Calculated properties

Within TM, WCr2PtC (P4/mmm) is found to have a unit cell volume of 61.44 Å³, a number of atoms in the cell of 5 and a volume per atom of 12.29 Å³.
C1 Co2 Dy2 Fe15 (C2/m) was studied in DFT-PBE, where its volume of the conventional unit cell (40 atoms) equals 515.2 Å³.
Nb1 Pt2 S5 Se1 (P3m1) was studied in r²SCAN+D3(BJ), where its conventional cell volume equals 175.7 Å³ and its number of formula units Z equals 1.
Within DFT-PBEsol, Au2 Ca1 Ge1 Ti1 (I-4m2) is found to have a unit cell volume (Z = 2) of 196.9 Å³.
Ga3 Ir1 Sc1 Sn2 Y2 (Amm2) was studied in PET-MAD-S 1.6 (machine-learned potential), where its volume of the unit cell (18 atoms) equals 378.9 Å³.
In1 Lu1 O8 V2 (I-4m2) was studied in DFT-PBEsol, where its cell volume equals 298.1 Å³ and its number of atoms in the cell equals 24.
Within PBE+D4, rocksalt rubidium hydride (Fm-3m) is found to have a conventional cell volume (Z = 4) of 212.6 Å³.
Al1 As2 Ga2 P1 (C2/m) was studied in r²SCAN+D3(BJ), where its unit cell volume (12 atoms) equals 212.5 Å³ and its volume per atom equals 17.71 Å³.
B1 calcium sulfide was studied in revPBE+D3, where its unit cell volume (8 atoms) equals 177.1 Å³.
Ag2 Bi1 O3 (Pnn2) was studied in r²SCAN+rVV10, where its volume of the conventional unit cell equals 359.5 Å³ and its number of atoms in the cell equals 24.
Within PET-OMAD-S (machine-learned potential), Mo1 N6 Nb5 (Amm2) is found to have a unit-cell volume of 248.0 Å³ and a number of formula units Z of 2.
Within CHGNet 0.3.0+D3(BJ) (machine-learned potential), CaBr2 (calcium bromide) (Pnma) (remark: doubtful: it relaxed to a cell whose proportions differ from the given one's by over 8%) is found to have a conventional cell volume of 392.0 Å³ and a number of atoms in the cell of 12.
F15 Hg8 O4 Sb3 (P1) was studied in DFT (r2SCAN), where its conventional cell volume (30 atoms) equals 603.0 Å³.
Within DFT-PBEsol, KRbZrClI3Br2 (P1) is found to have a cell volume (Z = 1) of 328.4 Å³.
Within DFT-PBE, Ga3 Li8 (R-3m) is found to have a cell volume (hexagonal axes, 33 atoms) of 521.7 Å³.
Co2 Ni9 Pt1 (P-3m1) was studied in EAM (force field), where its conventional cell volume equals 132.8 Å³ and its number of atoms in the cell equals 12.